CeSr$_2$LiSe$_4$ (P2/m) by r2SCAN+rVV10 -> field gradient Vzz (Li) 0.02 ×10²¹ V/m², field gradient's asymmetry (Li) 0.57, quadrupole coupling size (Li) 0.019 MHz, highest NQR line (Li) 0.010 MHz
TlKGeTe$_3$ (P$\bar{1}$) by r2SCAN+rVV10 -> field gradient Vzz (Ge) 5.25 ×10²¹ V/m², field gradient's asymmetry (Ge) 0.74, quadrupole coupling size (Ge) 24.9 MHz, highest NQR line (Ge) 3.96 MHz
V$_4$Cs$_2$O$_9$ (P4$_2$/m) by r2SCAN+U -> field gradient Vzz (Cs) 1.62 ×10²¹ V/m², field gradient's asymmetry (Cs) 0.32, quadrupole coupling size (Cs) 0.135 MHz, highest NQR line (Cs) 0.029 MHz, field gradient Vzz (V) 7.24 ×10²¹ V/m², field gradient's asymmetry (V) 0.12
In4SnBi4 (I4/m) by r2SCAN+rVV10 -> field gradient Vzz (In) 3.66 ×10²¹ V/m², field gradient's asymmetry (In) 0.20, quadrupole coupling size (In) 68.3 MHz, highest NQR line (In) 11.3 MHz, field gradient Vzz (Sn) -7.44 ×10²¹ V/m², field gradient's asymmetry (Sn) 0.00